DFT results

compound	space group	system	method	result
tetragonal WGeSi	P4/mmm, no. 123	-	RPA@r²SCAN	heat of formation -0.09 eV/atom
orthorhombic Tl₂Ba₂O₅	Pnma, no. 62	-	r²SCAN shifted to the HSE06 gap	long-wavelength refractive index 2.30; ε_inf 5.28; refractive index at a wavelength of 589 nm 2.35; long-wavelength birefringence 0.085; birefringence at a wavelength of 589 nm 0.125; direct absorption edge (α = 1 μm⁻¹) 1.63 eV
orthorhombic Ba₃SiS	Cmcm, no. 63	-	r²SCAN+rVV10	volumetric mass density 4.15 g/cm3; cohesive energy E_c 4.06 eV/atom; DOS at the Fermi level 0.07 per eV per atom
rhombohedral AgAsS₂O₈	R-3, no. 148	-	r²SCAN	energy separation ΔE to the next valence band 0.32 eV
trigonal Ni₇SnAl₄	P-3m1, no. 164	-	PBEsol	heat of formation -0.42 eV/atom
monoclinic Rb₃BAs₂	C2/c, no. 15	free holes	r²SCAN+SOC	(PF/τ)_max (300 K) 6.7 ×10¹⁰ W/(m K² s); (PF/τ)_max (600 K) 12 ×10¹⁰ W/(m K² s); (PF/τ)_max (900 K) 15 ×10¹⁰ W/(m K² s)
orthorhombic CrOF	Cmcm, no. 63	-	HSE06	ε_inf 3.21; n 1.79; n_max − n_min 0.426; normal-incidence reflectance below the band gap 0.080; α_e 3.82 Å³ per formula unit
SrPaO2N	I4/mcm	-	r²SCAN shifted to the HSE06 gap	refractive index for 589 nm light polarised normal to the c axis 2.09; refractive index at 589 nm for light polarized along c 2.43